monoclinic Pt3 Y5 [C2/c, No. 15] | DFT-r2SCAN | net magnetic moment μ: 0.00 Bohr magnetons per atom
triclinic Co1 Cu1 F6 [P-1, No. 2] | r²SCAN+U | net magnetic moment μ: 0.25 Bohr magnetons per atom
tetragonal Fe1 Mo1 Sr1 [P4/nmm, No. 129] | DFT-r2SCAN | net magnetic moment μ: 0.00 Bohr magnetons per atom
trigonal Ba1 Br6 Ce1 In1 [P-31c, No. 163] | r²SCAN+U | net magnetic moment μ: 0.11 Bohr magnetons per atom
orthorhombic ordered V3Sn0.5Ge0.5 [Amm2, No. 38] | DFT-r2SCAN | net magnetic moment μ: 0.25 Bohr magnetons per atom
tetragonal In1 Rh4 V1 Zn2 [P4/mmm, No. 123] | DFT-r2SCAN | net magnetic moment μ: 0.00 Bohr magnetons per atom
orthorhombic Cs1 Hg1 Nd1 Te3 [Cmcm, No. 63] | r²SCAN+rVV10 (remark: 4f moments left out) | net magnetic moment μ: 0.00 Bohr magnetons per atom
hexagonal In2 Ru1 Zr6 [P-62m, No. 189] | DFT-r2SCAN | net magnetic moment μ: 0.06 Bohr magnetons per atom
orthorhombic Hf1 Mn1 Zn2 [Pmn2_1, No. 31] | DFT-r2SCAN | net magnetic moment μ: 0.71 Bohr magnetons per atom
Th2Ni17-type Lu2Fe17 [P63/mmc] | DFT-r2SCAN | net magnetic moment μ: 2.25 Bohr magnetons per atom; vs experimental value: saturation moment per atom = 1.92 μB (mean moment per Fe atom)
rhombohedral In11 S16 [R-3m, No. 166] | DFT-PBEsol | net magnetic moment μ: 0.00 Bohr magnetons per atom
rhombohedral Ge1 Ta8 [R-3, No. 148] | DFT-r2SCAN | net magnetic moment μ: 0.00 Bohr magnetons per atom
triclinic Ce1 O24 Zr11 [P1, No. 1] | DFT-r2SCAN | net magnetic moment μ: 0.00 Bohr magnetons per atom
monoclinic Ge1 Ir2 O7 [P2/m, No. 10] | r²SCAN+rVV10 | net magnetic moment μ: 0.00 Bohr magnetons per atom
rhombohedral Nb1 Sc1 Te3 [R3m, No. 160] | DFT-PBEsol | net magnetic moment μ: 0.00 Bohr magnetons per atom
tetragonal ordered NdIn0.5Ga0.5 [P4/mmm, No. 123], with the lattice vectors of La2InGa | DFT-r2SCAN | net magnetic moment μ: 1.94 Bohr magnetons per atom
rhombohedral In1 Na1 Nb1 O12 P3 [R3c, No. 161] | DFT-r2SCAN | net magnetic moment μ: 0.00 Bohr magnetons per atom
Nb3Mn8Ir [P3m1] | DFT-r2SCAN | net magnetic moment μ: 0.00 Bohr magnetons per atom
GdGaO3 [Pnma] | DFT-r2SCAN | net magnetic moment μ: 0.00 Bohr magnetons per atom
monoclinic Mn1 O12 P4 Rb2 [P2_1/c, No. 14] | r²SCAN+U | net magnetic moment μ: 0.00 Bohr magnetons per atom
tetragonal In3 Mg1 Sr1 [I-4m2, No. 119] | r²SCAN+rVV10 | net magnetic moment μ: 0.00 Bohr magnetons per atom
BiCl [P-3m1] | r²SCAN+rVV10 | net magnetic moment μ: 0.00 Bohr magnetons per atom
CoNi2Zn [Pmmm] | DFT-r2SCAN | net magnetic moment μ: 0.70 Bohr magnetons per atom
monoclinic Cs2 S2 Se1 V1 [C2/m, No. 12] | r²SCAN+rVV10 | net magnetic moment μ: 0.00 Bohr magnetons per atom
trigonal Ag1 Co2 Ga2 [P-3m1, No. 164] | DFT-PBEsol | net magnetic moment μ: 0.05 Bohr magnetons per atom
tetragonal Bi1 Ni1 O6 Sr2 [I4/m, No. 87] | r²SCAN+U | net magnetic moment μ: 0.10 Bohr magnetons per atom
spinel FeRh2S4 | DFT-r2SCAN | net magnetic moment μ: 0.00 Bohr magnetons per atom
tetragonal Cd1 Ga1 Hg1 Na1 Po4 [I-4, No. 82] | HSE06+D3 | net magnetic moment μ: 0.00 Bohr magnetons per atom
orthorhombic Co4 Ga1 Mn3 [Cmmm, No. 65] | DFT-PBEsol | net magnetic moment μ: 1.51 Bohr magnetons per atom
CuMn4O8 [C2/m] | r²SCAN+U | net magnetic moment μ: 1.00 Bohr magnetons per atom
rhombohedral Mo6 Pb1 Se8 [R-3, No. 148] | DFT-r2SCAN | net magnetic moment μ: 0.00 Bohr magnetons per atom
hexagonal Au1 Ga1 In2 O5 [P-6m2, No. 187] | DFT-r2SCAN | net magnetic moment μ: 0.00 Bohr magnetons per atom